With r2SCAN+rVV10, we obtain for Sc₂PtSn (space group P2₁/m, monoclinic) a conventional cell volume (Z = 2) of 164.5 Å³ and a volume per atom of 20.56 Å³.

With HISS, we obtain for Bi₂In₂S (space group R-3m, rhombohedral) a volume of the conventional unit cell (hexagonal axes, Z = 3) of 409.3 Å³.

With PET-OMat-S (machine-learned potential), we obtain for Mn2NiSn3 (space group Cmmm) a cell volume of 221.5 Å³, a number of atoms in the cell of 12 and a volume per atom of 18.46 Å³.

Calculations on GaAlB2N4 (space group Cm) with r2SCAN yield a unit cell volume of 130.9 Å³, a number of formula units Z of 2 and a volume per atom of 8.179 Å³.

Calculations on KNbS₃ (space group R3m, rhombohedral) with PBE yield a cell volume V (hexagonal axes) of 361.3 Å³, a number of formula units Z of 3 and a volume per atom of 24.09 Å³.

Calculations on CoAg₇ (space group I4/mmm, tetragonal) with MACE-MPA-0 (machine-learned potential) (remark: not the ground state) yield a unit cell volume of 275.3 Å³ and a number of atoms in the cell of 16.

Calculations on BeAl2SiO6 (space group P21/c) with r2SCAN+rVV10 yield a cell volume V of 339.2 Å³ and a number of atoms in the cell of 40.

Calculations on NbNBr (space group Pmmn, orthorhombic) with r2SCAN+D3 yield a cell volume V of 115.6 Å³ and a number of atoms in the cell of 6.

Calculations on TiTaRuCu (space group P4mm, tetragonal) with r2SCAN yield a unit-cell volume of 59.29 Å³, a number of atoms in the cell of 4 and a volume per atom of 14.82 Å³.

Calculations on HgZnSe₂ (space group R3m, rhombohedral) with PET-OMAD-S (machine-learned potential) yield a volume of the unit cell (hexagonal axes) of 305.3 Å³, a number of formula units Z of 3 and a volume per atom of 25.44 Å³.

With PBEsol, we obtain for Mg₃Co₂Ru (space group P-3m1, trigonal) a volume of the conventional unit cell of 85.74 Å³, a number of atoms in the cell of 6 and a volume per atom of 14.29 Å³.

With PBE+D3(BJ), we obtain for Rb₅PI₂ (space group P4/mmm, tetragonal) a cell volume (Z = 1) of 443.1 Å³.

With PBEsol, we obtain for ordered Zn₀.₅Hg₀.₅Te (space group P-4m2, tetragonal) a cell volume of 124.7 Å³ and a number of atoms in the cell of 4.

With revPBE, we obtain for La₃CuO₂S₃ (space group Pnma, orthorhombic) a conventional cell volume of 716.4 Å³ and a number of formula units Z of 4.

Calculations on Al2In2PAs3 (space group Pm) with MACE-MPA-0 (machine-learned potential) yield a unit cell volume of 204.8 Å³, a number of formula units Z of 1 and a volume per atom of 25.60 Å³.

With r2SCAN, we obtain for Rb₅Ba₃WSb₃O₁₆ (space group P1, triclinic) a cell volume of 549.9 Å³ and a number of atoms in the cell of 28.

Calculations on SiP₂OF₂ (space group P1, triclinic) with r2SCAN+rVV10 yield a volume of the unit cell of 1290 Å³ and a number of formula units Z of 12.

Calculations on Zr10Fe10Si10H9 (space group P-4) with r2SCAN yield a cell volume (Z = 1) of 482.0 Å³.

Calculations on Ta₄NbV₃ (space group Pmmm, orthorhombic) with r2SCAN yield a cell volume V (8 atoms) of 133.0 Å³.

With PBE+D3(BJ), we obtain for In₅P₂As₂Sb (space group R3m, rhombohedral) a unit-cell volume (hexagonal axes) of 865.3 Å³, a number of atoms in the cell of 30 and a volume per atom of 28.84 Å³.

With r2SCAN, we obtain for hexagonal Na₃Bi (space group P6₃/mmc, hexagonal) a unit cell volume of 246.7 Å³, a number of formula units Z of 2 and a volume per atom of 30.84 Å³.

With PBE, we obtain for CuZn₅Te₆ (space group P3m1, trigonal) a unit cell volume of 346.4 Å³, a number of atoms in the cell of 12 and a volume per atom of 28.87 Å³.

Calculations on BaScAg₂Sb₄ (space group P4mm, tetragonal) with LDA yield a unit cell volume of 198.9 Å³, a number of formula units Z of 1 and a volume per atom of 24.86 Å³.

With r2SCAN, we obtain for MgPb4Se5 (space group C2/m) a volume of the unit cell (20 atoms) of 554.9 Å³ and a volume per atom of 27.75 Å³.